formula & symmetry & system & method & remark & energy of formation [eV per atom] \\
\hline
LiSrAlF$_6$ (LiSAF) & - & - & PBE+D3 & - & -3.61 \\
monoclinic CaHg$_3$Cd$_3$O$_6$(OH)Cl & C2/m, no. 12 & - & r2SCAN+rVV10 & - & -1.22 \\
orthorhombic MnFePtNi & Pmmm, no. 47 & - & WC & doubtful: it includes the strain energy of another functional's geometry & -0.19 \\
tetragonal Fe$_3$CoSn$_8$ & P422, no. 89 & - & PBEsol & not the ground state; doubtful: the cell isn't fully relaxed & -0.07 \\
tetragonal CaSnS$_2$ & P4/nmm, no. 129 & starting structure Pmn2_1 & HSE06 & - & -1.30 \\
tetragonal Ba$_2$Rh$_3$IrSn$_4$ & P$\bar{4}$m2, no. 115 & - & r²SCAN & - & -0.60 \\
AgSbF4 & Pmn21 & - & AM05 & doubtful: it includes the strain energy of another functional's geometry & -1.80 \\
PbMg3Cd4Zn8Se16 & P-4m2 & - & HSEsol & - & -0.86 \\